Calculated properties

1. Sc₃InSe₆ [Fdd2, orthorhombic]: r2SCAN+rVV10 volume of the unit cell 1958 Å³, number of formula units Z 8
2. Y₂PdGe [Amm2, orthorhombic]: r2SCAN meta-GGA volume of the conventional unit cell 182.9 Å³, number of formula units Z 2
3. RaIn₄S₇ [Pc, monoclinic]: r2SCAN meta-GGA unit cell volume (24 atoms) 673.7 Å³, volume per atom 28.07 Å³
4. Ca₂LaInO [P4/mmm, tetragonal]: r2SCAN meta-GGA volume of the conventional unit cell (5 atoms) 121.3 Å³
5. SrCaGe₂TeS₃ [Pm, monoclinic]: PET-OMat-S (machine-learned potential) unit cell volume 214.3 Å³, number of atoms in the cell 8
6. KH₂N [P4₂/ncm, tetragonal]: MACE-MPA-0+D3(BJ) (machine-learned potential) conventional cell volume (16 atoms) 206.1 Å³
7. rock-salt HfN [Fm-3m]: PBEsol+SOC volume of the conventional unit cell 90.60 Å³, number of atoms in the cell 8
8. In₅PN₂Sb₂ [C2/m, monoclinic]: HSE06 hybrid DFT unit cell volume (20 atoms) 405.0 Å³, volume per atom 20.25 Å³
9. LiAuS [Fddd, orthorhombic]: rev-vdW-DF2 volume of the unit cell (48 atoms) 908.6 Å³, volume per atom 18.93 Å³
10. SiC₇ [Cm, monoclinic]: DFT (PBEsol) volume of the conventional unit cell (Z = 2) 109.4 Å³, volume per atom 6.834 Å³
11. InAg₃O₂ [R3̄m, rhombohedral]: DFT (PBEsol) (remark: doubtful: it relaxed to a cell whose proportions differ from the given one's by over 8%) unit cell volume (hexagonal axes, 18 atoms) 327.9 Å³
12. CsRbSr₂F₆ [R3, rhombohedral]: r2SCAN meta-GGA conventional cell volume (hexagonal axes) 679.8 Å³, number of atoms in the cell 30
13. zircon-type ScVO4 [I41/amd]: PET-OMAD-S+D3(BJ) (machine-learned potential) cell volume (24 atoms) 274.2 Å³
14. La₂Ni₃Al₉ [C2/c, monoclinic]: r2SCAN meta-GGA unit cell volume 940.2 Å³, number of atoms in the cell 56
15. Lu2Ge2O7 [C2/m]: DFT (PBE) volume of the unit cell (22 atoms) 308.4 Å³, volume per atom 14.02 Å³
16. RbLiPbF₆ [P312, trigonal]: HSE06 hybrid DFT unit cell volume (9 atoms) 161.8 Å³
17. MoVN₂ [P6̄m2, hexagonal]: DFT (PBEsol) volume of the conventional unit cell (Z = 1) 36.35 Å³
18. CaRu₂O₆ [P3̄1m, trigonal]: r2SCAN meta-GGA unit cell volume (9 atoms) 113.9 Å³
19. LiFeS2 [P-3m1]: DFT-LDA unit-cell volume (4 atoms) 53.59 Å³
20. KIn₂ [Imma, orthorhombic]: HISS unit cell volume 384.7 Å³, number of atoms in the cell 12
21. Sn₇Pb₂Si₅ [R3m, rhombohedral]: DFT (PBEsol) volume of the conventional unit cell (hexagonal axes) 1251 Å³, number of formula units Z 3, volume per atom 29.78 Å³
22. InAlPSb [P3m1, trigonal]: optB86b-vdW volume of the unit cell 109.8 Å³, number of formula units Z 1
23. LaCN₂Cl [P2₁/m, monoclinic]: r2SCAN+rVV10 volume of the unit cell 158.4 Å³, number of atoms in the cell 10
24. Nb2CN [Imma]: DFT (PBEsol) unit-cell volume 345.1 Å³, number of atoms in the cell 32
25. MgThSnBr₈ [I4̄, tetragonal]: optB86b-vdW unit cell volume (22 atoms) 690.4 Å³
26. In₂GaBAs₄ [Pmm2, orthorhombic]: PBEsol+D4 unit-cell volume 177.5 Å³, number of atoms in the cell 8, volume per atom 22.19 Å³
27. CBrN [R3m, rhombohedral]: r2SCAN+D3(BJ) unit cell volume (hexagonal axes) 195.5 Å³, number of formula units Z 3
28. ScSnSbTe₄ [R3m, rhombohedral]: optB88-vdW cell volume (hexagonal axes, Z = 3) 690.3 Å³, volume per atom 32.87 Å³
29. NaAgClBr [R3m, rhombohedral]: r2SCAN meta-GGA conventional cell volume (hexagonal axes) 282.4 Å³, number of formula units Z 3
30. NbFeSb [Pnma, orthorhombic]: r2SCAN meta-GGA cell volume (12 atoms) 206.4 Å³
31. CsVF₃ [R3m, rhombohedral]: r2SCAN+U conventional cell volume (hexagonal axes, Z = 36) 2939 Å³
32. VCrIrB₂ [Cmcm, orthorhombic]: DFT (PBE) unit-cell volume 401.2 Å³, number of atoms in the cell 40